Computed values

Crystal; Space group; Method; V/N [Å³ per atom]
tetragonal Zn₂SeCl₂; I4̄m2, No. 119; r2SCAN+D4; 23.7
La2Al3I12Br3; C2; r²SCAN; 69.8